Calculated properties

Calculations on LaNiCuZn in R3m with DFT-r2SCAN yield a unit cell volume (hexagonal axes, 12 atoms) of 223.6 Å³ and a volume per atom of 18.63 Å³.

With DFT-r2SCAN, we obtain for K2MoO4 in P21/c, No. 14 a volume of the unit cell (Z = 4) of 512.7 Å³.

With r2SCAN+rVV10, we obtain for NaAg2PS4 in I222 a unit cell volume of 333.0 Å³, a number of formula units Z of 2 and a volume per atom of 20.81 Å³.

With HSE06+D3, we obtain for Cu2CdGeTe3Se in Cm a cell volume of 416.3 Å³ and a number of formula units Z of 2.

Calculations on NbV2C in Cmcm, No. 63 with PET-MAD-S 1.6 (machine-learned potential) yield a volume of the unit cell of 190.2 Å³ and a number of atoms in the cell of 16.

With DFT-PBEsol, we obtain for tetragonal CrB a unit-cell volume of 130.0 Å³, a number of formula units Z of 8 and a volume per atom of 8.127 Å³.

With revPBE+D3, we obtain for YCu2 in Imma, No. 74 a cell volume of 201.7 Å³ and a number of formula units Z of 4.

With DFT-r2SCAN, we obtain for Ti2PtCu in I4/mmm, No. 139 a volume of the conventional unit cell of 118.4 Å³ and a number of formula units Z of 2.